N2OTi2 in P1 by r2SCAN meta-GGA → energy above hull 64 meV/atom, cohesive energy 6.49 eV/atom, density 4.43 g/cm³
Cu2F9LiRb3 in P-3m1 by r2SCAN meta-GGA → energy above hull 16 meV/atom, cohesive energy 3.81 eV/atom, density 4.64 g/cm³
N2SrTh in R-3m by r2SCAN meta-GGA → energy above hull 0.0 meV/atom, cohesive energy 5.86 eV/atom, density 7.89 g/cm³, formation energy with spin-orbit coupling -1.537 eV/atom
LiAgSe in Pmn21 by r2SCAN meta-GGA → energy above hull 21 meV/atom, cohesive energy 3.08 eV/atom, density 5.34 g/cm³
Hg3MnTe4 in P-43m by r2SCAN+rVV10 → energy above hull 13 meV/atom, cohesive energy 2.21 eV/atom, density 7.18 g/cm³, formation energy with spin-orbit coupling -0.260 eV/atom
CuU2Si2O10(OH)2·6H2O in P-1 by r2SCAN meta-GGA → energy above hull 7 meV/atom, cohesive energy 4.74 eV/atom, density 3.88 g/cm³, formation energy with spin-orbit coupling -1.826 eV/atom [observed: density 3.83 g/cm³ (cuprosklodowskite)]
ordered Cd0.5Zn0.5O in Pna21 by r2SCAN meta-GGA → energy above hull 41 meV/atom, cohesive energy 3.46 eV/atom, density 6.29 g/cm³
YbBiO2I in P21/m by r2SCAN meta-GGA → energy above hull 173 meV/atom, cohesive energy 4.20 eV/atom, density 7.85 g/cm³, formation energy with spin-orbit coupling -1.875 eV/atom
C10H10BrF6N2P in P21/c by r2SCAN+rVV10 → energy above hull 221 meV/atom, cohesive energy 4.71 eV/atom, density 1.97 g/cm³
AcIN2Pu in P21/m by r2SCAN+rVV10 → energy above hull 1 meV/atom, cohesive energy 5.35 eV/atom, density 8.27 g/cm³, formation energy with spin-orbit coupling -1.648 eV/atom
GeKSe4Sm in P21 by r2SCAN+rVV10 (remark: 4f levels left out) → energy above hull 0.0 meV/atom, density 4.81 g/cm³ [observed: GeKSe4Sm (monoclinic): density 4.76 g/cm³ (calculated from X-ray cell)]
magnesium phosphide in P-3m1 by r2SCAN meta-GGA → energy above hull 38 meV/atom, cohesive energy 3.17 eV/atom, density 2.30 g/cm³ [observed: Mg3P2 (Ia-3): density 2.055 g/cm³]
Cl8Cu2NaNp in P-1 by r2SCAN+rVV10 → energy above hull 39 meV/atom, cohesive energy 3.63 eV/atom, density 3.71 g/cm³, formation energy with spin-orbit coupling -1.563 eV/atom
InGeTaS5 in P-1 by r2SCAN meta-GGA → energy above hull 97 meV/atom, cohesive energy 4.33 eV/atom, density 4.45 g/cm³, formation energy with spin-orbit coupling -0.703 eV/atom
PtRb2Te2 in Immm by r2SCAN+rVV10 → energy above hull 0.0 meV/atom, cohesive energy 3.50 eV/atom, density 6.01 g/cm³, formation energy with spin-orbit coupling -0.917 eV/atom
Ba8Bi4O17 in P1 by r2SCAN meta-GGA → energy above hull 12 meV/atom, cohesive energy 4.72 eV/atom, density 6.91 g/cm³, formation energy with spin-orbit coupling -2.117 eV/atom